{"formula": "Ti₂O₃", "sg": "Immm", "case": "gap: own, wavelength: 390, thickness: 30", "xc": "r2SCAN+U with independent particles and r2SCAN+U's gap, where absorption reaches 1 per μm", "remark": "0.52 eV above the gap", "threshold energy hν for an absorption coefficient of 1 per micron [eV]": 1.24}
{"formula": "rhombohedral CaCO₃(101̄4)/rhombohedral KBiS₂(101̄1)", "xc": "r2SCAN+rVV10", "ideal work of separation [J/m2]": 0.355, "shortest nearest-neighbor distance across the interface [Å]": 2.59, "interface dipole potential [eV]": 0.123}
{"formula": "BaCr₂As₂", "sg": "I4/mmm", "case": "neutral arsenic vacancy defect (VAs), As-rich chemical potentials", "xc": "DFT-r2SCAN", "unrelaxed formation energy E_f [eV]": 3.02, "change in total magnetic moment [μ_B]": 0.0}
{"formula": "TiNb₂In₂", "sg": "R3̄m", "xc": "DFT-r2SCAN", "magnon bandwidth [meV]": 182}
{"formula": "Ta2MoO8", "sg": "Cmm2", "xc": "r2SCAN+rVV10", "elastic shear modulus [GPa]": 111, "E [GPa]": 286}
{"formula": "PdNi2Al", "sg": "P4/mmm", "xc": "DFT-r2SCAN", "lowest zone-center optical phonon frequency (negative if imaginary) [cm^-1]": 156.1}
{"formula": "I-Cu₂WS₄", "case": "copper interstitial (Cuᵢ), growth conditions most conducive to defect formation", "xc": "r2SCAN+rVV10 with HSE06 band edges", "E_form (EF at midgap) [eV]": 0.86}
{"formula": "Ba₂NdCu₃O₆", "sg": "P4/mmm", "case": "neutral barium vacancy defect (VBa), Ba-rich chemical potentials", "xc": "DFT-r2SCAN", "unrelaxed formation energy E_f [eV]": 7.89, "change in total magnetic moment excluding 4f moments [μ_B]": 0.0}
{"formula": "C₁₀H₅F₃N₄S", "sg": "P1̄", "xc": "r2SCAN+rVV10", "elastic shear modulus [GPa]": 7.1, "E [GPa]": 18.3, "transverse contraction ratio": 0.29, "ρ_calc [g/cm^3]": 1.83, "incompressibility K [GPa]": 13.4, "universal anisotropy index A^U": 7.6}
{"formula": "Ba₂(CN₂)BrCl", "sg": "Cm", "xc": "r2SCAN+rVV10", "average volume per atom [Å³ per atom]": 25.4}
{"formula": "BaSi2", "sg": "P4332", "case": "-2% biaxial strain in the (111) plane", "xc": "DFT-PBEsol", "lowest zone-center optical phonon frequency (negative if imaginary) [cm^-1]": 55.59}
{"formula": "cristobalite SiO₂", "sg": "P4₁2₁2", "case": "evaluated at temperature T = 300 K", "xc": "DFT-r2SCAN", "100 × F_cubic/F_harmonic at classical thermal displacements": 12}